Simulation summary

When Mn2Fe3Ni3 (Pmm2) is calculated with r²SCAN, the cell volume V is 96.24 Å³, the number of atoms in the cell is 8 and the volume per atom is 12.03 Å³.
When Ti7Bi (I4/mmm) is calculated with r²SCAN+rVV10, the unit cell volume (16 atoms) is 289.4 Å³.
We ran r²SCAN on hexagonal Li₂RhB (P6₃/mmc, No. 194) and found that its volume of the conventional unit cell (Z = 2) is 110.8 Å³.
We ran r²SCAN+U on Cu2MnV3(PO4)6 (P1) and found that its unit cell volume (Z = 1) is 429.5 Å³.
When orthorhombic silicon carbide (Cmmm, No. 65) is calculated with LDA, the cell volume is 113.9 Å³ and the number of atoms in the cell is 8.
When MoPd3 (I4/mmm) is calculated with SevenNet-0 (machine-learned potential), the conventional cell volume is 122.4 Å³, the number of atoms in the cell is 8 and the volume per atom is 15.31 Å³.
We ran r²SCAN on trigonal Ti₃GaAl₂ (P3̄m1, No. 164) and found that its volume of the unit cell is 95.88 Å³ and its number of atoms in the cell is 6.
When orthorhombic WAg₃ (Pmmm, No. 47) is calculated with PET-OMAD-S (machine-learned potential), the cell volume V is 64.85 Å³, the number of formula units Z is 1 and the volume per atom is 16.21 Å³.